DFT results

BaTiV<sub>2</sub>O<sub>8</sub> (P-3m1, no. 164) / r²SCAN / m<sub>e</sub>*: 1.40 m₀
In<sub>0.3125</sub>Ga<sub>0.6875</sub>As/In<sub>0.5</sub>Al<sub>0.5</sub>As grown on In<sub>0.25</sub>Ga<sub>0.75</sub>As(001) / HSE06 with spin–orbit coupling / ΔE<sub>c</sub> (second layer relative to the first layer): 0.446 eV / ΔE<sub>v</sub> (first layer relative to the second layer): 0.237 eV / calculated bandgap of the first layer: 0.809 eV / calculated bandgap of the second layer: 1.49 eV
Na<sub>3</sub>LiMo<sub>2</sub>O<sub>8</sub>·6H<sub>2</sub>O (R3c, no. 161) / r²SCAN / energy above hull (E<sub>hull</sub>): 1 meV/atom / cohesion energy: 4.20 eV atom⁻¹ / density: 2.50 g/cm^3
Ni<sub>2</sub>VSe<sub>4</sub> (P-42m, no. 111) / r²SCAN+rVV10 / Ni 3d partial density of states at the Fermi level per eV per Ni atom: 0.22 / V 3d partial density of states at the Fermi level per eV per V atom: 0.097 / Se 4p partial density of states at the Fermi level per eV per Se atom: 0.071
ScRuGa (Imma) / PBEsol (remark: without LO-TO splitting) / highest phonon wavenumber at q = 0 (without LO–TO splitting): 340 cm⁻¹
Ca2VO3 (P-3m1) / r²SCAN+U (remark: without scattering by spins) / κ<sub>ph</sub>,a (300 K, r2SCAN+U BTE): 26.73 W/m·K / b-axis lattice thermal conductivity κ<sub>l</sub> at room temperature from Boltzmann transport theory at the r²SCAN+U level: 26.73 W/m·K / r²SCAN+U Boltzmann transport lattice thermal conductivity κ<sub>lat</sub> along [001] at room temperature: 24.22 W/m·K / maximum directional κ<sub>L</sub> at room temperature from the r2SCAN+U phonon Boltzmann transport equation: 26.73 W/m·K / average lattice thermal conductivity of the isotopically pure crystal at room temperature (BTE, r2SCAN+U): 26.75 W/m·K
K<sub>3</sub>ReO<sub>2</sub>(CN)<sub>4</sub> (P-1, no. 2) / r²SCAN / enthalpy of formation: -0.64 eV atom⁻¹
Y<sub>2</sub>TiHf<sub>3</sub>Ir<sub>6</sub> (Immm, no. 71) / MACE-MPA-0 (machine-learned potential) / atomic volume: 18.0 A^3/atom